Simulation summary

We ran HISS on Cu6MgGe (copper magnesium germanide) [P4/mmm] (remark: doubtful: it relaxed to a cell whose proportions differ from the given one's by over 8%) and found that its unit cell volume (Z = 1) is 104.3 Å³.
We ran MACE-MPA-0 (machine-learned potential) on intermetallic MnCo2Sn [Fm-3m] and found that its unit cell volume (16 atoms) is 215.0 Å³ and its volume per atom is 13.44 Å³.